compound, space group, functional, result
CaPd3V4O12, "R-3, rhombohedral", r²SCAN+U, hull distance 112 meV per atom; electronic DOS g(EF) 0.07 per eV per atom; band-structure Sommerfeld coefficient γ_band 3.2 mJ/(mol K²); density 6.15 g cm⁻³
IrSnBi, "F-43m, cubic", r2SCAN, hull distance 131 meV per atom; atomisation energy per atom 4.28 eV per atom; electronic DOS g(EF) 0.58 per eV per atom; band-structure Sommerfeld coefficient γ_band 4.11 mJ/(mol K²); density 12.35 g cm⁻³; formation energy with SOC -0.002 eV per atom